{"formula": "NaCu₂", "sg": "Fd3̄m, No. 227", "xc": "optB88-vdW", "unit cell volume (24 atoms) [Å³]": 383.1}
{"formula": "Pt₃NiS₄", "sg": "R3m, No. 160", "xc": "rev-vdW-DF2", "unit cell volume (hexagonal axes) [Å³]": 407.7, "number of atoms in the cell": 24}
{"formula": "cesium oxide", "sg": "Pnnm, No. 58", "xc": "r²SCAN", "unit cell volume (Z = 2) [Å³]": 196.7}
{"formula": "Sc₄NiPt", "sg": "I422, No. 97", "xc": "r²SCAN", "unit cell volume (Z = 2) [Å³]": 238.1, "volume per atom [Å³]": 19.84}
{"formula": "HfRhSi", "sg": "Pnma, No. 62", "xc": "r2SCAN+SOC", "unit cell volume [Å³]": 187.2, "number of atoms in the cell": 12}
{"formula": "CaRh₂O₄", "sg": "Fd3̄m, No. 227", "xc": "r²SCAN", "unit cell volume (56 atoms) [Å³]": 697.8, "volume per atom [Å³]": 12.46}
{"formula": "LiLuS₂", "sg": "R3̄m, No. 166", "xc": "r2SCAN+rVV10", "unit cell volume (hexagonal axes, Z = 3) [Å³]": 229.1}
{"formula": "WMoSe₄", "sg": "P6̄m2, No. 187", "xc": "LDA", "unit cell volume [Å³]": 116.7, "number of formula units Z": 1}
{"formula": "Cd2InAlO5", "sg": "P63/mmc", "xc": "r2SCAN+D4", "unit cell volume [Å³]": 233.8, "number of formula units Z": 2}
{"formula": "Sc2HfRu2", "sg": "P-3m1", "xc": "GGA-PBEsol", "unit cell volume (5 atoms) [Å³]": 94.87}
{"formula": "Sb₃AsO₂S₄", "sg": "P1̄, No. 2", "xc": "r2SCAN+D4", "unit cell volume (20 atoms) [Å³]": 444.4}
{"formula": "NbCoGeH", "sg": "P4/nmm, No. 129", "xc": "r²SCAN", "unit cell volume [Å³]": 88.40, "number of atoms in the cell": 8}